Simulation summary

formula; space group; theory; remark; net magnetic moment [μB per formula unit]
Lu2AcCu3Si3; P-6m2; r²SCAN; -; 0.00
Zr₂SiN₄; P6₃/mmc; r²SCAN; -; 0.00
PdCrS₄; P2/m; HLE17; another spin order may be lower; 2.43
Mn3Ir3Co3Pb2Si; Imm2; HSE12s; another spin order may be lower; 17.72
MgBe₃Ge₄S₈Cl₈; Cc; r²SCAN; -; 0.00
KCuMnS₂; I-4m2; PBE; other calculations of this phase find no net moment; 5.0
cubic Na₃SbSe₄; I-43m; r2SCAN+rVV10; -; 0.00
Ti₅Ge₂N₈; R-3m; r²SCAN; -; 0.00
Ca₂CoSi; R3m; r2SCAN+rVV10; -; 0.00
Mg₃RuO₄; I-43m; r²SCAN; -; 0.00
Ta₂Se; P4/nmm; optB86b-vdW; -; 0.00
CoPt₂Ni; I4/mmm; PBEsol; -; 3.21
K₂LiMnF₆; Fm-3m; PBE; another spin order may be lower; 4.0
OsTa₃S₆; P6₃22; r²SCAN; -; 0.00
Co2SSe; P4mm; PBE+D3(BJ); -; 0.48
Sc₅As₃P; P4/nmm; r²SCAN; the magnetic order is undecided; 0.47